Compound  Space group  Case  measured  Method  Result
CaHPO₃·H₂O  P2₁/c, monoclinic  -  -  r²SCAN+rVV10  lattice vibrational entropy at 50 K 8.1 J/(mol K); lattice vibrational entropy at 100 K 32.4 J/(mol K); lattice vibrational entropy at 200 K 84.6 J/(mol K); lattice vibrational entropy at 298 K 128.7 J/(mol K); lattice vibrational entropy at 600 K 231.3 J/(mol K); lattice vibrational entropy at 1000 K 323.1 J/(mol K)
Hf2CoSn  P21/m  (100) surface, 16.3 Å film  -  PBEsol+DMFT  γ 8.424 mJ/(mol K²)
Sr6CaHf(BO3)6  R-3  -  -  r²SCAN  lattice vibrational entropy at 50 K 48 J/(mol K); lattice vibrational entropy at 100 K 179 J/(mol K); lattice vibrational entropy at 200 K 429 J/(mol K); lattice vibrational entropy at 298 K 627 J/(mol K); lattice vibrational entropy at 600 K 1062 J/(mol K); lattice vibrational entropy at 1000 K 1434 J/(mol K)
Al₂Fe₃O₁₂Si₃  Cc, monoclinic  -  Al2Fe3O12Si3 (almandine, Ia-3d): heat capacity 343.29 J/(mol K) (298 K)  r²SCAN+U  C_V at 50 K 32 J/(mol K); C_V at 100 K 112 J/(mol K); C_V at 200 K 248 J/(mol K); C_V at 298 K 334 J/(mol K); C_V at 600 K 440 J/(mol K); C_V at 1000 K 476 J/(mol K)
Au₂SrTe₂  P-3m1, trigonal  -  -  r²SCAN+rVV10  energy above the hull (EAH) 121 meV/atom; cohesion energy 3.64 eV/atom; density of states at the Fermi level 0.03 per eV per atom; bare Sommerfeld coefficient 0.40 mJ/(mol K²); mass per unit volume 8.32 g/cm^3; SOC-corrected formation energy -0.715 eV/atom
La2Ru2Zn  Immm  -  -  PBEsol+DMFT  γ 11.295 mJ/(mol K²)
FeO₃S  R-3, rhombohedral  -  -  r²SCAN+U  C_V at 50 K 14.5 J/(mol K); C_V at 100 K 41.0 J/(mol K); C_V at 200 K 72.0 J/(mol K); C_V at 298 K 89.5 J/(mol K); C_V at 600 K 112.0 J/(mol K); C_V at 1000 K 119.5 J/(mol K)
Ni2RhSb  C2/m  -  -  r²SCAN  energy above the hull (EAH) 104 meV/atom; cohesion energy 4.48 eV/atom; density of states at the Fermi level 0.77 per eV per atom; bare Sommerfeld coefficient 7.24 mJ/(mol K²); mass per unit volume 10.5 g/cm^3; SOC-corrected formation energy -0.153 eV/atom
BaMg₄Sc  F-43m, cubic  -  -  r²SCAN  energy above the hull (EAH) 102 meV/atom; cohesion energy 2.12 eV/atom; density of states at the Fermi level 0.68 per eV per atom; bare Sommerfeld coefficient 9.60 mJ/(mol K²); mass per unit volume 2.76 g/cm^3
Ir₂MgSn₂  -  thin film exposing the (10-10) face, about 12 Å thick (on the ordered crystal's own axes), with Co for the outermost Ir  -  PBEsol+DMFT  γ 11.765 mJ/(mol K²)
Ba₈InPdPt₂  P2/m, monoclinic  -  -  r²SCAN  energy above the hull (EAH) 64 meV/atom; cohesion energy 3.37 eV/atom; density of states at the Fermi level 0.51 per eV per atom; bare Sommerfeld coefficient 14.4 mJ/(mol K²); mass per unit volume 4.96 g/cm^3; SOC-corrected formation energy -0.499 eV/atom
L12 ScPt3  Pm-3m  -  -  r²SCAN, harmonic  upper-to-lower edge frequency ratio of the lowest phonon band gap (r2SCAN, 1 if no gap) 1.18; r2SCAN ZPE 27.3 meV/atom; lattice vibrational entropy (r2SCAN, T = 298 K) 144.8 J/(mol K)
beta-Ga₂O₃  C2/m, monoclinic  -  linear thermal expansion coefficient 7 10⁻⁶/K, heat capacity 91.8 J/(mol K) (298 K), standard entropy 85 J/(mol K) (β, monoclinic)  PET-OMAD-S (machine-learned potential)  average linear thermal expansion coefficient at 300 K 5.904 ppm/°C; Grüneisen parameter at 300 K 0.989; C_p at 300 K 94.00 J/(mol K); S_298.15 91.00 J/(mol K)
SrMg3  R-3m  -  -  r²SCAN  energy above the hull (EAH) 11 meV/atom; cohesion energy 1.81 eV/atom; density of states at the Fermi level 0.65 per eV per atom; bare Sommerfeld coefficient 6.08 mJ/(mol K²); mass per unit volume 2.25 g/cm^3
CdK₂O₇P₂  C2/c, monoclinic  -  -  r²SCAN  C_V at 50 K 53 J/(mol K); C_V at 100 K 114 J/(mol K); C_V at 200 K 176 J/(mol K); C_V at 298 K 212 J/(mol K); C_V at 600 K 264 J/(mol K); C_V at 1000 K 284 J/(mol K)
AsCoNi  P-62m, hexagonal  -  -  PBEsol+DMFT  γ 8.094 mJ/(mol K²)
BaGeInPd₂  P4/nmm, tetragonal  (100) slab, 4.5 Å film  -  PBEsol+DMFT  γ 5.625 mJ/(mol K²)
BaSb  P-6m2  -  -  PET-OMAD-S (machine-learned potential)  S_298.15 100.52 J/(mol K)
Bi₂PtSr₃  Pnma, orthorhombic  -  -  r²SCAN+rVV10  energy above the hull (EAH) 40 meV/atom; cohesion energy 3.86 eV/atom; density of states at the Fermi level 0.03 per eV per atom; bare Sommerfeld coefficient 0.48 mJ/(mol K²); mass per unit volume 7.39 g/cm^3; SOC-corrected formation energy -0.982 eV/atom
GeMnMoTa  F-43m, cubic  -  -  PBEsol+DMFT  γ 25.308 mJ/(mol K²)
GaGeIrRu  F-43m, cubic  -  -  r²SCAN  energy above the hull (EAH) 82 meV/atom; cohesion energy 5.34 eV/atom; density of states at the Fermi level 0.12 per eV per atom; bare Sommerfeld coefficient 1.12 mJ/(mol K²); mass per unit volume 13.14 g/cm^3; SOC-corrected formation energy -0.287 eV/atom
Mn₄NbTi  P6₃mc, hexagonal  double counting: fixed, bands: r2scan, kelvin: 600  -  r²SCAN+DMFT at 600 K with a fixed double counting  percentage of magnetic-ion-derived states at the poorer edge of the DMFT gap E_g, reported as 0 if E_g is zero or set by a wide band 0.00 %; electronic heat capacity coefficient by DMFT 43.8 mJ/(mol K²)
ScIr2Zn  P4/mmm  -  -  r²SCAN  energy above the hull (EAH) 25 meV/atom; cohesion energy 5.62 eV/atom; density of states at the Fermi level 0.30 per eV per atom; bare Sommerfeld coefficient 2.80 mJ/(mol K²); mass per unit volume 13.68 g/cm^3; SOC-corrected formation energy -0.665 eV/atom
CaK₂O₄Rh  P2/m, monoclinic  -  -  r²SCAN  energy above the hull (EAH) 31 meV/atom; cohesion energy 4.32 eV/atom; density of states at the Fermi level 0.34 per eV per atom; bare Sommerfeld coefficient 6.40 mJ/(mol K²); mass per unit volume 4.25 g/cm^3
Ag4Au3In  Immm  -  -  r²SCAN  energy above the hull (EAH) 14 meV/atom; cohesion energy 3.12 eV/atom; density of states at the Fermi level 0.24 per eV per atom; bare Sommerfeld coefficient 4.56 mJ/(mol K²); mass per unit volume 13.22 g/cm^3; SOC-corrected formation energy -0.104 eV/atom
Al₂MgY₄Zn  R-3m, rhombohedral  -  -  r²SCAN  energy above the hull (EAH) 0.0 meV/atom; cohesion energy 3.74 eV/atom; density of states at the Fermi level 0.57 per eV per atom; bare Sommerfeld coefficient 10.64 mJ/(mol K²); mass per unit volume 4.31 g/cm^3
Ti2PtAs2  P63/mmc  -  -  r²SCAN  energy above the hull (EAH) 271 meV/atom; cohesion energy 4.87 eV/atom; density of states at the Fermi level 0.34 per eV per atom; bare Sommerfeld coefficient 4.00 mJ/(mol K²); mass per unit volume 8.52 g/cm^3; SOC-corrected formation energy -0.709 eV/atom
Co₃Ga₂La  P6/mmm, hexagonal  -  -  r²SCAN  energy above the hull (EAH) 176 meV/atom; cohesion energy 4.20 eV/atom; density of states at the Fermi level 0.52 per eV per atom; bare Sommerfeld coefficient 7.26 mJ/(mol K²); mass per unit volume 7.97 g/cm^3
Ge₂Ni₂Th  I4/mmm, tetragonal  -  -  r²SCAN  energy above the hull (EAH) 21 meV/atom; cohesion energy 5.32 eV/atom; density of states at the Fermi level 0.50 per eV per atom; bare Sommerfeld coefficient 5.85 mJ/(mol K²); mass per unit volume 9.81 g/cm^3; SOC-corrected formation energy -0.718 eV/atom
PdHf2O6  Pnma  -  -  PET-MAD, harmonic, on a structure that the potential relaxed and DFT didn't  upper-to-lower edge frequency ratio of the lowest phonon band gap (machine-learning potential, 1 if no gap) 1; zero-point energy from a machine-learned potential 71.6 meV/atom; vibrational entropy at 298 K from a machine-learning potential 156.6 J/(mol K)
CY₂ electride  -  -  -  r²SCAN+rVV10  C_V at 50 K 15.0 J/(mol K); C_V at 100 K 37.2 J/(mol K); C_V at 200 K 58.2 J/(mol K); C_V at 298 K 66.0 J/(mol K); C_V at 600 K 72.3 J/(mol K); C_V at 1000 K 73.8 J/(mol K)
BaBi₂O₆  P-31m, trigonal  -  -  r²SCAN, harmonic, at constant volume  harmonic vibrational heat capacity at 298 K calculated with r2SCAN 180.9 J/(mol K)